Computed values

- Sr₂MnAsO₆ (I4/m): r2SCAN+U K/μ 1.75, P-wave velocity V_P 6.88 km s⁻¹, transverse wave speed c_T 3.92 km s⁻¹, average sound velocity 4.36 km s⁻¹, Debye characteristic temperature 575 K, minimum lattice thermal conductivity 1.6 W/m·K
- CoGa3 (Cmcm): DFT-r2SCAN (remark: metallic, and in good metals electrons carry most of the heat) K/μ 2.05, P-wave velocity V_P 4.86 km s⁻¹, transverse wave speed c_T 2.65 km s⁻¹, average sound velocity 2.95 km s⁻¹, Debye characteristic temperature 362 K, minimum lattice thermal conductivity 0.96 W/m·K
- C5H4NO3PSn (P21/c): r2SCAN+rVV10 K/μ 1.02, P-wave velocity V_P 2.33 km s⁻¹, transverse wave speed c_T 1.52 km s⁻¹, average sound velocity 1.67 km s⁻¹, Debye characteristic temperature 215 K, minimum lattice thermal conductivity 0.56 W/m·K
- Ca₃Si₂O₇ (Ima2): DFT-r2SCAN K/μ 1.88, P-wave velocity V_P 7.22 km s⁻¹, transverse wave speed c_T 4.03 km s⁻¹, average sound velocity 4.49 km s⁻¹, Debye characteristic temperature 564 K, minimum lattice thermal conductivity 1.5 W/m·K
- FePd₅ (R32): DFT-r2SCAN (remark: metallic, and in good metals electrons carry most of the heat) K/μ 3.51, P-wave velocity V_P 4.79 km s⁻¹, transverse wave speed c_T 2.18 km s⁻¹, average sound velocity 2.46 km s⁻¹, Debye characteristic temperature 299 K, minimum lattice thermal conductivity 0.85 W/m·K
- LaAlSi (I4₁md): DFT-r2SCAN (remark: metallic, and in good metals electrons carry most of the heat) K/μ 1.39, P-wave velocity V_P 5.85 km s⁻¹, transverse wave speed c_T 3.54 km s⁻¹, average sound velocity 3.92 km s⁻¹, Debye characteristic temperature 410 K, minimum lattice thermal conductivity 0.89 W/m·K
- SrCa₂WO₆ (R3): DFT-r2SCAN K/μ 2.33, P-wave velocity V_P 5.78 km s⁻¹, transverse wave speed c_T 3.02 km s⁻¹, average sound velocity 3.38 km s⁻¹, Debye characteristic temperature 415 K, minimum lattice thermal conductivity 1.1 W/m·K
- Fe₂NiRh₉ (P4/mmm): DFT-r2SCAN (remark: metallic, and in good metals electrons carry most of the heat) K/μ 2.04, P-wave velocity V_P 5.99 km s⁻¹, transverse wave speed c_T 3.27 km s⁻¹, average sound velocity 3.64 km s⁻¹, Debye characteristic temperature 457 K, minimum lattice thermal conductivity 1.2 W/m·K